Computed values

With r2SCAN, we obtain for Fe2CaSiP in I4mm (remark: metallic, and in good metals electrons carry most of the heat) a B/G ratio of 1.51, a P-wave velocity VP of 6.74 km/s, a transverse sound velocity of 4.00 km/s, a mean sound speed of 4.43 km/s, a Debye temperature of 530 K and a minimum phonon thermal conductivity of 1.3 W/m·K.
Calculations on Cu on Zn's site in 8H-ZnS in P63mc (site 2b at 1/3 2/3 0.12) with r²SCAN with HSE06 band edges yield a ZPL (e⁻ capture at q = 0) of 2.19 eV, a lattice relaxation energy for electron capture by the 0 charge state of 0.23 eV, a mean phonon energy of the q → q − 1 electron-capture transition with q = 0 of 34 meV, a lower bound to the Huang-Rhys S factor for electron capture at a centre in charge state 0 of 6.8, a configuration-coordinate crossing-point barrier for electron capture by the 0 charge state of 4.19 eV and a peak emission energy Eem for electron capture at charge 0 (if radiative) of 1.96 eV.
Calculations on holes in MgBe2N2 in P-3m1 with r²SCAN + SOC yield a largest ratio of power factor to scattering time at 300 K of 12 ×10¹⁰ W/(m K² s), a largest ratio of power factor to scattering time at 600 K of 33 ×10¹⁰ W/(m K² s) and a largest ratio of power factor to scattering time at 900 K of 60 ×10¹⁰ W/(m K² s).
With r2SCAN, we obtain for La2Pd9Sn4 in P-3m1 a volume per atom of 20 Å³/atom.
With r²SCAN+rVV10, we obtain for UCuAcS5 in C2/c a mean Bader charge on copper atoms of 0.60 e, a mean Bader charge on actinium atoms of 2.13 e, a mean Bader charge on uranium atoms of 2.17 e and a mean Bader charge on sulfur atoms of -0.98 e.
With r²SCAN+rVV10, we obtain for AuRbI2Br2 in P21/c a distance to the convex hull of 0.0 meV/atom, a cohesive energy Ec of 2.51 eV per atom, a calculated density of 5.40 g cm⁻³ and a DFT+SOC formation energy of -0.755 eV per atom.
Calculations on the hexagonal PtSn(10-10)/cubic Rb2Se(110) contact with r²SCAN+rVV10 with HSE06 band edges (remark: this method failed a lab check: a barrier's change between two metals on one substrate) yield an n-SBH of 1.03 eV and a p-SBH of 1.60 eV.
Calculations on In2La3 in P4/mbm with r2SCAN yield a lanthanum 5d occupation number per atom of 2.0, a mean energy of the filled lanthanum 5d states measured from the Fermi level of -1.05 eV, a lanthanum 4f occupation number per atom of 0.1, a mean energy of the filled lanthanum 4f states measured from the Fermi level of -0.62 eV, an indium 5s occupation number per atom of 1.2 and a mean energy of the filled indium 5s states measured from the Fermi level of -5.16 eV.
With r2SCAN, we obtain for Au5Ag6Sb in Immm a calculated energy band gap of 0.0 eV.
With r2SCAN, we obtain for Au3CuY2 in P4mm a density of states at the Fermi level with spin-orbit coupling of 0.35 per eV per atom.
Calculations on Al on Sn's site in SrSnS3 in Pnma (in the growth that favours it most) with r²SCAN with HSE06 band edges yield a formation energy in the +1 charge state with the Fermi level at the valence band maximum of 1.18 eV, a formation energy in the 0 charge state with the Fermi level at the valence band maximum of 1.37 eV and a formation energy in the -1 charge state with the Fermi level at the valence band maximum of 1.82 eV.
With r2SCAN, we obtain for Ni5Mn in Cmmm a stiffness matrix element C44 of 144 GPa, a stiffness matrix element C55 of 146 GPa and a stiffness matrix element C66 of 142 GPa.
Calculations on WGd6O12 in R-3 with r2SCAN yield a mean on-site force constant Φii of Gd of 229 N/m, a mean on-site force constant Φii of W of 518 N/m and a mean on-site force constant Φii of O of 178 N/m.
With r2SCAN, we obtain for InPS4 in I-4 a stiffness matrix element C16 of 1.4 GPa.
With r2SCAN, we obtain for LaPu2O6 in Immm a magnitude of ms(Pu) with SOC of 3.12 μ_B.
Calculations on ScIrGe in Pnma with r²SCAN + SOC (remark: The undoped crystal's own electrons and holes change the coefficient by 10 μV/K or more up to 10²¹ per cm³ at 300 K, up to 10²¹ at 600 K and up to 10²¹ at 900 K, and the second set's often at heavier doping and lower temperature too. Those values, of which some even have their sign reversed, hang on the overlap, and on giving electrons and holes the same relaxation time. HSE06 gives these bands no gap) yield a Sc (undoped, 300 K) of 34 μV/K, a Sc (undoped, 600 K) of 56 μV/K and a Sc (undoped, 900 K) of 59 μV/K.